Calculated properties

Compound  Space group  Functional  Result
Bi4V2O11  Cm  DFT (r2SCAN)  electron Frohlich coupling 4.75; electron polaron binding 237 meV; electron polaron mass 10 m_e; hole Frohlich coupling 4.14; hole polaron binding 205 meV; hole polaron mass 6.5 m_e
TlGeI3  Pnma  r2SCAN+rVV10 and r2SCAN  electron Frohlich coupling 2.21; electron polaron binding 31 meV; electron polaron mass 0.57 m_e; hole Frohlich coupling 2.85; hole polaron binding 41 meV; hole polaron mass 1.1 m_e
Sr2BiSbO6  C2/m  DFT (r2SCAN)  electron Frohlich coupling 1.91; electron polaron binding 110 meV; electron polaron mass 0.63 m_e; hole Frohlich coupling 3.39; hole polaron binding 201 meV
Ga4GeS7  Pc  DFT (r2SCAN)  electron Frohlich coupling 1.46; electron polaron binding 37 meV; electron polaron mass 0.50 m_e; hole Frohlich coupling 3.73; hole polaron binding 100 meV; hole polaron mass 7.2 m_e
CuGaSnS4  I-4  DFT (r2SCAN)  electron Frohlich coupling 0.379; electron polaron binding 13 meV; electron polaron mass 0.25 m_e; hole Frohlich coupling 0.798; hole polaron binding 27 meV
BaPdWO6  P312  DFT (r2SCAN)  electron Frohlich coupling 5.10; electron polaron binding 237 meV; hole Frohlich coupling 3.46; hole polaron binding 160 meV; hole polaron mass 3.3 m_e; mean longitudinal polar phonon 45 meV
cubic CsClO4  -  DFT (r2SCAN)  electron Frohlich coupling 5.47; electron polaron binding 127 meV; electron polaron mass 2.9 m_e; mean longitudinal polar phonon 21 meV
ZrP2S6  P4_2/m  DFT (r2SCAN)  electron Frohlich coupling 1.13; electron polaron binding 42 meV; electron polaron mass 1.0 m_e; hole Frohlich coupling 1.34; hole polaron binding 50 meV; hole polaron mass 1.3 m_e